At the PET-OMat-S (machine-learned potential) level, SnAg5 in C2/m shows a volume of the unit cell (12 atoms) of 226.1 Å³ and a volume per atom of 18.84 Å³. At the r²SCAN level, Er2Mo3O10(SeO3)2·H2O in P21/m shows a volume of the unit cell (Z = 2) of 669.2 Å³. At the MACE-MPA-0 (machine-learned potential) level, SnHgNd2O6 in P4/mmm shows a volume of the unit cell of 148.1 Å³ and a number of formula units Z of 1. According to r²SCAN, NaMgSbO4 in P1 has a volume of the unit cell (Z = 2) of 185.4 Å³ and a volume per atom of 13.24 Å³. According to OFR2, Ga4Ti2Lu in I4/mmm has a volume of the unit cell (Z = 2) of 235.5 Å³ and a volume per atom of 16.82 Å³. According to GGA-PBEsol, CuWN2 in P63/mmc has a volume of the unit cell of 77.67 Å³ and a number of atoms in the cell of 8. At the GGA-PBEsol level, Bi3Ga7As2Sb2 in R3m shows a volume of the unit cell (hexagonal axes, 42 atoms) of 1183 Å³. According to GGA-PBEsol, Zr4WC5 in R-3m has a volume of the unit cell (hexagonal axes) of 364.4 Å³, a number of atoms in the cell of 30 and a volume per atom of 12.15 Å³. According to r²SCAN, Pb8MnO in C2/m has a volume of the unit cell of 1096 Å³, a number of atoms in the cell of 40 and a volume per atom of 27.39 Å³. At the WC level, wurtzite GaSb in P63mc shows a volume of the unit cell of 114.1 Å³ and a number of atoms in the cell of 4. At the HSE level, vaterite LuBO3 in C2/c shows a volume of the unit cell (Z = 12) of 628.8 Å³. According to r²SCAN, Nb5TiC4 in C2/m has a volume of the unit cell of 257.2 Å³ and a number of atoms in the cell of 20. According to SCAN+rVV10, LiCdBiF6 in P3 has a volume of the unit cell of 104.6 Å³ and a number of atoms in the cell of 9. At the r²SCAN level, AuGeNbO5 in P-1 shows a volume of the unit cell (Z = 4) of 468.5 Å³. At the PBE+U level, Pt2CuMn7O12 in C2 shows a volume of the unit cell of 556.6 Å³, a number of formula units Z of 2 and a volume per atom of 12.65 Å³. At the r²SCAN level, orthorhombic perovskite TiBaO3 shows a volume of the unit cell (10 atoms) of 129.8 Å³. According to GGA-PBEsol, Al2CS in R3m has a volume of the unit cell (hexagonal axes) of 184.1 Å³ and a number of atoms in the cell of 12. At the r2SCAN+D4 level, LuI3 in P63/mmc shows a volume of the unit cell (Z = 2) of 390.4 Å³. According to r²SCAN, Zr2S in P-3m1 has a volume of the unit cell (3 atoms) of 60.99 Å³. At the r2SCAN+rVV10 level, Tl2HgHfS4 in I-42m shows a volume of the unit cell of 402.7 Å³ and a number of formula units Z of 2. According to r2SCAN+SOC, CdMgNa2 in P63/mmc has a volume of the unit cell of 224.2 Å³, a number of formula units Z of 2 and a volume per atom of 28.03 Å³. At the PET-MAD-S 1.6 (machine-learned potential) level, PbGe in P-3m1 shows a volume of the unit cell of 257.6 Å³ and a number of atoms in the cell of 8. According to r²SCAN, SiAs in P63/mmc has a volume of the unit cell (Z = 4) of 191.6 Å³. According to GFN1-xTB (tight binding), NiCo2Si6 in Immm has a volume of the unit cell of 251.2 Å³ and a number of atoms in the cell of 18. At the r²SCAN level, Ca2Sn in P63/mmc shows a volume of the unit cell of 180.1 Å³, a number of atoms in the cell of 6 and a volume per atom of 30.02 Å³. According to r²SCAN, CaSr5As4P2 in Amm2 has a volume of the unit cell (Z = 2) of 703.8 Å³. According to MACE-MPA-0 (machine-learned potential), Pd5Pt3Si4 in I-42m has a volume of the unit cell (24 atoms) of 375.5 Å³ and a volume per atom of 15.65 Å³. At the GGA-PBEsol level, ordered Ga0.8In0.2As in I-4 shows a volume of the unit cell (20 atoms) of 478.9 Å³. According to PET-MAD-S 1.6 (machine-learned potential), In2Ni3Ge in P6/mmm has a volume of the unit cell of 96.30 Å³ and a number of atoms in the cell of 6. At the PET-OMat-S (machine-learned potential) level, YNiGa2 in R-3m shows a volume of the unit cell (hexagonal axes) of 219.7 Å³, a number of atoms in the cell of 12 and a volume per atom of 18.31 Å³. At the r2SCAN-L level, AlNi4Y2Si3 in P-4m2 shows a volume of the unit cell (Z = 1) of 150.1 Å³. According to r²SCAN, SrTlI3 in Cmcm has a volume of the unit cell (20 atoms) of 875.9 Å³.